Simulation summary

[PBEsol] MgZn3Se4 [I-42m]: conventional cell volume = 373.1 Å³, number of formula units Z = 2
[PET-OMat-S (machine-learned potential)] MgTiZn [P4/nmm]: conventional cell volume = 106.7 Å³, number of formula units Z = 2, volume per atom = 17.79 Å³
[rev-vdW-DF2] HfSb [P213]: conventional cell volume (Z = 4) = 175.9 Å³
[PBE] GeSiO4 [Pmma]: conventional cell volume = 230.3 Å³, number of atoms in the cell = 12
[r2SCAN] SrRuSi2 [Cmcm]: conventional cell volume (16 atoms) = 313.0 Å³
[EAM (force field)] Ta4Mo3 [C2/m]: conventional cell volume (Z = 2) = 236.7 Å³
[HSE06] KVBr6 [F-43m]: conventional cell volume = 1146 Å³, number of atoms in the cell = 32
[r2SCAN] SnPbSi6C4Ge4 [Amm2]: conventional cell volume (32 atoms) = 536.6 Å³, volume per atom = 16.77 Å³
[MACE-MPA-0 (machine-learned potential)] Y3SiC [Pm-3m]: conventional cell volume (Z = 1) = 110.7 Å³
[r2SCAN] Cd3Be3S2Se4 [P3m1]: conventional cell volume = 259.8 Å³, number of formula units Z = 1
[PBEsol] Cd2Zn2S3Te [R3m]: conventional cell volume (hexagonal axes) = 574.3 Å³, number of formula units Z = 3
[r2SCAN] LaYTiO5 [P21/c]: conventional cell volume (Z = 4) = 417.3 Å³